Simulation summary

Co16FeGe7O32 [Cm] by HSE06 (remark: the magnetic order is undecided) => magnetic moment 44.00 μB per formula unit
pyroxene-type BiGaO3 by HSE06 => magnetic moment 0.00 μB per formula unit
BaCu2As4 [Fddd] by r2SCAN => magnetic moment 0.00 μB per formula unit
LiYO2 [P63/mmc] by HSE06 => magnetic moment 0.00 μB per formula unit
Ac2TeI2 [R-3m] by r2SCAN+rVV10 => magnetic moment 0.00 μB per formula unit
Cr4Co8Al3Ge [R-3m] by r2SCAN => magnetic moment 13.00 μB per formula unit
Sc2W3C5 [R-3m] by r2SCAN => magnetic moment 0.00 μB per formula unit
CoSn2 [C2/m] by r2SCAN => magnetic moment 0.91 μB per formula unit
Zr5Zn3 [P63/mcm] by PBE => magnetic moment 0.00 μB per formula unit
UAgSi [P63/mmc] by LDA (remark: another spin order may be lower) => magnetic moment 1.97 μB per formula unit
Na2Ca3Co8Ge8 [I4/mmm] by r2SCAN+rVV10 => magnetic moment 0.00 μB per formula unit
Ba4Mn3O10 [Cmce] by r2SCAN+U => magnetic moment 0.00 μB per formula unit
Sr3Os2Tc2O12 [Pm] by r2SCAN => magnetic moment 0.00 μB per formula unit
BaPb3Dy2Ta2O12 [R3] by r2SCAN (remark: 4f moments left out) => magnetic moment 0.00 μB per formula unit
Tl7Mn2F11 [C2/m] by r2SCAN+U => magnetic moment 0.00 μB per formula unit
tetragonal PdO [P42/mmc] by HSE06 => magnetic moment 0.00 μB per formula unit